First-principles data

LaRh (space group P2$_{1}$/m, monoclinic); GGA-PBEsol; cell volume V 90.49 Å³; number of formula units Z 2
LiGd$_{2}$RuO$_{6}$ (space group P2$_{1}$/c, monoclinic); r²SCAN; cell volume V 230.6 Å³; number of atoms in the cell 20
MgCu$_{3}$B (space group Amm2, orthorhombic); r²SCAN; cell volume V (Z = 2) 124.0 Å³
LiMgSeH (space group R$\bar{3}$m, rhombohedral); PET-OMat-S (machine-learned potential); cell volume V (hexagonal axes) 447.3 Å³; number of formula units Z 6; volume per atom 18.64 Å³
Cu$_{5}$Al$_{3}$ (space group Cmmm, orthorhombic); r²SCAN; cell volume V 199.4 Å³; number of atoms in the cell 16
K$_{4}$ScNp$_{3}$O$_{12}$ (space group Im$\bar{3}$m, cubic); r²SCAN; cell volume V (40 atoms) 594.4 Å³; volume per atom 14.86 Å³
K$_{2}$Ce(BO$_{3}$)$_{2}$ (space group R$\bar{3}$m, rhombohedral); r²SCAN; cell volume V (hexagonal axes) 464.6 Å³; number of formula units Z 3; volume per atom 14.08 Å³
Pb7SnSe8 (space group Fm-3m); r²SCAN; cell volume V 1870 Å³; number of atoms in the cell 64
hexagonal tantalum diboride; r²SCAN; cell volume V 27.43 Å³; number of formula units Z 1
Nb$_{6}$RhPd (space group P4/mmm, tetragonal); r²SCAN; cell volume V 135.4 Å³; number of formula units Z 1
ordered CaMo$_{0.5}$W$_{0.5}$O$_{4}$ (space group P2/c, monoclinic); GGA-PBEsol; cell volume V 305.2 Å³; number of atoms in the cell 24; volume per atom 12.72 Å³
silica (SiO$_{2}$) (space group P6$_{3}$22, hexagonal); TPSSh; cell volume V 195.8 Å³; number of atoms in the cell 12